Ba2Rh3Ir (space group R-3m) by r2SCAN+rVV10 => total spin moment per formula unit 0.92 μB
Ag2Te (space group P-3m1) by rev-vdW-DF2 => magnetic moment 0.00 μB per formula unit
Ir2Cu2Ni (space group C2/m) by r2SCAN+SOC => magnetic moment 0.48 μB/formula unit
MnCo2Al3 (space group Cmmm) by PBEsol (remark: not the ground state) => magnetic moment 0.00 μB/formula unit
TlSe-type KInS2 (space group I4/mcm) by HSE06 => total magnetic moment 0.00 μB/formula unit
GaBr3 (gallium(III) bromide) (space group I222) by r2SCAN+D4 => total spin moment 0.00 μB per formula unit
EuOBr (europium oxybromide) (space group P4/nmm) by HSE06+D3(BJ) => magnetic moment 6.0 μB/formula unit
ScTi4Ni4CuGe5 (space group Imm2) by HSE06 => total magnetic moment 0.00 μB per formula unit
YHf3N3 (space group P6/mmm) by r2SCAN => net magnetisation 0.45 μB per formula unit
V5Ge3 (space group I4/mcm) by BEEF-vdW => net moment 0.00 μB/formula unit
Sc4TiMnCo6 (space group P-3m1) by BEEF-vdW (remark: another spin order may be lower) => net magnetic moment 3.05 μB per formula unit
weberite-type Ag2ZnAlF7 by r2SCAN => total spin moment 0.00 μB per formula unit
Tb3GaS2 (space group Immm) by HSE06 (remark: 4f moments left out) => magnetic moment 0.00 μB/formula unit
beta-aluminium titanate (space group Cmcm) by HSE06 => magnetic moment 0.00 μB per formula unit
Sr6InCr(BO3)6 (space group R-3) by r2SCAN+U => magnetic moment 3.00 μB per formula unit
InNb2HTe4 (space group R3m) by PBE => net moment 0.00 μB/formula unit
Hg3SbI2Cl (space group Pm) by r2SCAN+rVV10 => magnetic moment per formula unit 0.00 μB
TiTa2VS8 (space group P2/m) by HSE03 (remark: another spin order may be lower) => net magnetisation 1.48 μB per formula unit
CoNi3 (space group P63/mmc) by LDA => magnetic moment per formula unit 3.59 μB
Fe2PtCo9 (space group P4/mmm) by PBEsol (remark: another spin order may be lower) => net moment 19.38 μB/formula unit
Zr2FeHg (space group P4/mmm) by PBEsol (remark: another spin order may be lower) => magnetic moment 0.50 μB/formula unit
wurtzite manganese monoxide by PBE+U => net moment m per formula unit 0.00 Bohr magnetons
Rb2Mn8O17 (space group C2/m) by r2SCAN (remark: another spin order may be lower) => net magnetisation 24.00 μB per formula unit
Ge5Te6 (space group R-3m) by PBEsol => magnetic moment 0.00 μB per formula unit
Y3WN5 (space group Pnma) by r2SCAN => net moment 0.00 μB/formula unit
Rb2RhBr2Cl4 (space group I4/mmm) by r2SCAN+rVV10 => total spin moment 1.00 μB/formula unit
BaMn2Ge2 (space group I4/mmm) by SOGGA (remark: other calculations of this phase find no net moment) => magnetic moment per formula unit 4.2 μB
MnIr3 (space group Pmmn) by r2SCAN => total spin moment 0.00 μB/formula unit
CaAs2P (space group P-1) by r2SCAN+rVV10 => net magnetic moment 0.00 μB per formula unit
LiIr2O4 (space group P2/m) by r2SCAN (remark: the magnetic order is undecided) => magnetic moment 0.00 μB/formula unit
CaAl3 (space group P63/mmc) by r2SCAN+rVV10 => total spin moment 0.00 μB/formula unit
CdCl2-type nickel(II) chloride (space group R-3m) by LDA (VWN) (remark: other calculations of this phase find no net moment) => magnetic moment 2.00 μB/formula unit